DFT results

Calculations on the Mo_{Ta} defect in tetragonal Ir2TaTi (P4/mmm, no. 123) (site fraction 1/8) with LDA (remark: doubtful: it includes the strain energy of another functional's geometry) yield a substitution energy of 0.7 eV. Calculations on the Si_{Ga} defect in monoclinic BaGa2Ge2O8 (P21/c, no. 14) (reduced coordinates (0.07, 0.69, 0.06), position 4e) with r²SCAN with HSE06 band edges yield a number of unpaired spins in charge state +1 of 0.00, a number of unpaired spins in charge state 0 of 1 and a number of unpaired spins in charge state -1 of 0.00. With r2SCAN, we obtain for Ti5VIr2 (P-4m2) a ΘCW of -23 K. Calculations on orthorhombic CoIrRu4 (Amm2, no. 38) with r2SCAN yield a Co 3d projected DOS at the Fermi level (states/eV per Co atom) of 0.99, a Ru 4d projected DOS at the Fermi level (states/eV per Ru atom) of 0.78 and an Ir 5d projected DOS at the Fermi level (states/eV per Ir atom) of 0.62.